HSE06 predicts that LiBaYSe3 in Cmcm has a calculated band-gap energy of 2.3 eV.

anisotropic Eliashberg theory in r2SCAN gives Mo3CH2 in Immm an anisotropic Migdal–Eliashberg critical temperature Tc calculated with r²SCAN of 9.0 K.

r2SCAN gives ZrCuSi2 in I4/mmm a mean atoms-in-molecules (AIM) charge on Zr of 1.50 e, a mean atoms-in-molecules (AIM) charge on Cu of -0.29 e and a mean atoms-in-molecules (AIM) charge on Si of -0.60 e.

AMSET without the carriers' screening of phonons (r2SCAN's bands fitted to HSE06's, with spin-orbit coupling) gives WFeGe in F-43m (temperature: 900, bands: hse06, carriers: holes, doping: 19) an AMSET-predicted Seebeck coefficient α at nh = 10¹⁹ cm⁻³ and T = 900 K of 536 μV/K, a p-type PF_max (AMSET, 900 K) of 164.5 μW/(cm K²), a (S²σ)_max for hole doping along the highest-PF axis (AMSET, T = 900 K) of 164.5 μW/(cm K²), an AMSET p-type PF_best/PF_worst at 900 K and the optimal doping for the best axis of 1.0 and a p-type zT_max at 900 K for an assumed κ_lat of 3.69.